Crystal & Space group & Theory & NN In–I separation [Å] \\
\hline
In5I6 & C2/m & r2SCAN+rVV10 & 3.28 \\